DFT results

## GeV2O6 [P-1], at 300 K
r2SCAN+U results
phonon thermal conductivity in the a direction inside one 100 nm grain: 15 W/m·K
lattice contribution to the thermal conductivity along b within one grain of size 100 nm: 5.7 W/m·K
κ_L along c in a single 100 nm grain: 6.6 W/m·K

## magnesium sulphide [R3m], at T = 600 K
r2SCAN meta-GGA results
phonon thermal conductivity in the a direction inside one 100 nm grain: 9.8 W/m·K
lattice contribution to the thermal conductivity along b within one grain of size 100 nm: 9.8 W/m·K
κ_L along c in a single 100 nm grain: 8.7 W/m·K

## O4 Pt1 V1 [I41md], at T = 300 K
r2SCAN meta-GGA results
phonon thermal conductivity in the a direction inside one 100 nm grain: 10 W/m·K
lattice contribution to the thermal conductivity along b within one grain of size 100 nm: 10 W/m·K
κ_L along c in a single 100 nm grain: 14 W/m·K

## Ba1 In6 O12 Sr2 [P-6], at T = 600 K
r2SCAN meta-GGA results
phonon thermal conductivity in the a direction inside one 100 nm grain: 1.6 W/m·K
lattice contribution to the thermal conductivity along b within one grain of size 100 nm: 1.6 W/m·K
κ_L along c in a single 100 nm grain: 3.5 W/m·K

## suzukiite (BaVSi2O7), at T = 300 K
r2SCAN+U results
phonon thermal conductivity in the a direction inside one 100 nm grain: 5.5 W/m·K
lattice contribution to the thermal conductivity along b within one grain of size 100 nm: 2.2 W/m·K
κ_L along c in a single 100 nm grain: 5.4 W/m·K

## Hf1 La2 Se5 [Pnma], at T = 600 K
r2SCAN meta-GGA results
phonon thermal conductivity in the a direction inside one 100 nm grain: 0.55 W/m·K
lattice contribution to the thermal conductivity along b within one grain of size 100 nm: 0.89 W/m·K
κ_L along c in a single 100 nm grain: 0.72 W/m·K

## Bi1 Fe1 O6 Sr1 Ti1 [R3], at T = 300 K
r2SCAN+U results
phonon thermal conductivity in the a direction inside one 100 nm grain: 2.1 W/m·K
lattice contribution to the thermal conductivity along b within one grain of size 100 nm: 2.1 W/m·K
κ_L along c in a single 100 nm grain: 1.8 W/m·K

## ordered Na1.5Li0.5PbO3 [C2/m], at T = 300 K
r2SCAN meta-GGA results
phonon thermal conductivity in the a direction inside one 100 nm grain: 2.0 W/m·K
lattice contribution to the thermal conductivity along b within one grain of size 100 nm: 2.0 W/m·K
κ_L along c in a single 100 nm grain: 1.4 W/m·K

## Ag3 Mg2 O6 Pt1 [C2/m], at T = 300 K
r2SCAN meta-GGA results
remark: metallic, and in good metals electrons carry most of the heat; the lattice part leaves out scattering by electrons, so may be too high
phonon thermal conductivity in the a direction inside one 100 nm grain: 7.3 W/m·K
lattice contribution to the thermal conductivity along b within one grain of size 100 nm: 6.4 W/m·K
κ_L along c in a single 100 nm grain: 11 W/m·K

## BaNd2CuO5 [P4/mbm], at 600 K
r2SCAN meta-GGA results
phonon thermal conductivity in the a direction inside one 100 nm grain: 1.8 W/m·K
lattice contribution to the thermal conductivity along b within one grain of size 100 nm: 1.8 W/m·K
κ_L along c in a single 100 nm grain: 1.9 W/m·K

## gallium tantalate [Pnc2], at T = 300 K
r2SCAN meta-GGA results
phonon thermal conductivity in the a direction inside one 100 nm grain: 5.1 W/m·K
lattice contribution to the thermal conductivity along b within one grain of size 100 nm: 4.8 W/m·K
κ_L along c in a single 100 nm grain: 3.4 W/m·K

## HfTaMoO6 [P-31c], at 300 K
r2SCAN+U results
phonon thermal conductivity in the a direction inside one 100 nm grain: 6.7 W/m·K
lattice contribution to the thermal conductivity along b within one grain of size 100 nm: 6.7 W/m·K
κ_L along c in a single 100 nm grain: 4.9 W/m·K

## N3 W1 Y1 [Pm], at T = 300 K
r2SCAN meta-GGA results
phonon thermal conductivity in the a direction inside one 100 nm grain: 9.1 W/m·K
lattice contribution to the thermal conductivity along b within one grain of size 100 nm: 13 W/m·K
κ_L along c in a single 100 nm grain: 7.7 W/m·K

## Bi2 La1 Li3 [P-3m1], at T = 300 K
r2SCAN meta-GGA results
phonon thermal conductivity in the a direction inside one 100 nm grain: 2.8 W/m·K
lattice contribution to the thermal conductivity along b within one grain of size 100 nm: 2.8 W/m·K
κ_L along c in a single 100 nm grain: 1.9 W/m·K

## Sr2LaSbO6 [P21/c], at 300 K
r2SCAN meta-GGA results
phonon thermal conductivity in the a direction inside one 100 nm grain: 1.8 W/m·K
lattice contribution to the thermal conductivity along b within one grain of size 100 nm: 1.8 W/m·K
κ_L along c in a single 100 nm grain: 1.7 W/m·K

## Ca1 O9 V4 [P4/n], at T = 300 K
r2SCAN+U results
phonon thermal conductivity in the a direction inside one 100 nm grain: 6.6 W/m·K
lattice contribution to the thermal conductivity along b within one grain of size 100 nm: 6.6 W/m·K
κ_L along c in a single 100 nm grain: 3.0 W/m·K

## Bi1 In2 Se4 [Imma], at T = 300 K
r2SCAN+rVV10 results
remark: metallic, and in good metals electrons carry most of the heat; the lattice part leaves out scattering by electrons, so may be too high
phonon thermal conductivity in the a direction inside one 100 nm grain: 0.64 W/m·K
lattice contribution to the thermal conductivity along b within one grain of size 100 nm: 0.66 W/m·K
κ_L along c in a single 100 nm grain: 0.58 W/m·K

## bismuth(III) phosphate [P21/m], at T = 300 K
r2SCAN meta-GGA results
phonon thermal conductivity in the a direction inside one 100 nm grain: 2.3 W/m·K
lattice contribution to the thermal conductivity along b within one grain of size 100 nm: 2.1 W/m·K
κ_L along c in a single 100 nm grain: 3.0 W/m·K

## Ra3 S5 Ti1 [I4/mcm], at T = 300 K
r2SCAN+rVV10 results
phonon thermal conductivity in the a direction inside one 100 nm grain: 0.75 W/m·K
lattice contribution to the thermal conductivity along b within one grain of size 100 nm: 0.75 W/m·K
κ_L along c in a single 100 nm grain: 0.73 W/m·K

## Al2 Cr1 O5 [C2/c], at T = 300 K
r2SCAN+U results
phonon thermal conductivity in the a direction inside one 100 nm grain: 7.8 W/m·K
lattice contribution to the thermal conductivity along b within one grain of size 100 nm: 9.3 W/m·K
κ_L along c in a single 100 nm grain: 11 W/m·K

## RbSmP4O12 [C2/c], at 600 K
r2SCAN meta-GGA results
phonon thermal conductivity in the a direction inside one 100 nm grain: 1.0 W/m·K
lattice contribution to the thermal conductivity along b within one grain of size 100 nm: 0.97 W/m·K
κ_L along c in a single 100 nm grain: 0.87 W/m·K

## InTe [R3m], at 300 K
r2SCAN+rVV10 results
phonon thermal conductivity in the a direction inside one 100 nm grain: 3.8 W/m·K
lattice contribution to the thermal conductivity along b within one grain of size 100 nm: 3.8 W/m·K
κ_L along c in a single 100 nm grain: 0.69 W/m·K

## MgAl2Se4 [R-3m], at 300 K
r2SCAN+rVV10 results
phonon thermal conductivity in the a direction inside one 100 nm grain: 9.8 W/m·K
lattice contribution to the thermal conductivity along b within one grain of size 100 nm: 9.8 W/m·K
κ_L along c in a single 100 nm grain: 0.78 W/m·K

## Ba2 F8 Zr1 [Pnma], at T = 300 K
r2SCAN meta-GGA results
phonon thermal conductivity in the a direction inside one 100 nm grain: 0.79 W/m·K
lattice contribution to the thermal conductivity along b within one grain of size 100 nm: 1.3 W/m·K
κ_L along c in a single 100 nm grain: 1.2 W/m·K

## Co1 F6 Ti1 [R-3], at T = 600 K
r2SCAN+U results
phonon thermal conductivity in the a direction inside one 100 nm grain: 2.0 W/m·K
lattice contribution to the thermal conductivity along b within one grain of size 100 nm: 2.0 W/m·K
κ_L along c in a single 100 nm grain: 2.5 W/m·K

## Ca1 Ge2 N4 Zn1 [I-4], at T = 600 K
r2SCAN meta-GGA results
phonon thermal conductivity in the a direction inside one 100 nm grain: 4.3 W/m·K
lattice contribution to the thermal conductivity along b within one grain of size 100 nm: 4.3 W/m·K
κ_L along c in a single 100 nm grain: 3.7 W/m·K

## Bi2 Ge1 Se4 [R3m], at T = 300 K
r2SCAN+rVV10 results
phonon thermal conductivity in the a direction inside one 100 nm grain: 1.8 W/m·K
lattice contribution to the thermal conductivity along b within one grain of size 100 nm: 1.8 W/m·K
κ_L along c in a single 100 nm grain: 0.30 W/m·K

## Li1 O2 V1 [C2/m], at T = 600 K
r2SCAN+U results
phonon thermal conductivity in the a direction inside one 100 nm grain: 5.4 W/m·K
lattice contribution to the thermal conductivity along b within one grain of size 100 nm: 5.8 W/m·K
κ_L along c in a single 100 nm grain: 2.9 W/m·K

## Ag1 Ba1 La1 S3 [Pnma], at T = 600 K
r2SCAN+rVV10 results
phonon thermal conductivity in the a direction inside one 100 nm grain: 0.62 W/m·K
lattice contribution to the thermal conductivity along b within one grain of size 100 nm: 1.1 W/m·K
κ_L along c in a single 100 nm grain: 0.53 W/m·K

## Bi2 K2 Mg1 Yb1 [P-4m2], at T = 600 K
r2SCAN+rVV10 results
phonon thermal conductivity in the a direction inside one 100 nm grain: 0.71 W/m·K
lattice contribution to the thermal conductivity along b within one grain of size 100 nm: 0.71 W/m·K
κ_L along c in a single 100 nm grain: 0.33 W/m·K

## As1 Mg2 Mn1 O6 [P1], at T = 600 K
r2SCAN+U results
phonon thermal conductivity in the a direction inside one 100 nm grain: 5.2 W/m·K
lattice contribution to the thermal conductivity along b within one grain of size 100 nm: 4.7 W/m·K
κ_L along c in a single 100 nm grain: 5.2 W/m·K

## NaSrP [P-62m], at 300 K
r2SCAN+rVV10 results
phonon thermal conductivity in the a direction inside one 100 nm grain: 2.1 W/m·K
lattice contribution to the thermal conductivity along b within one grain of size 100 nm: 2.1 W/m·K
κ_L along c in a single 100 nm grain: 2.7 W/m·K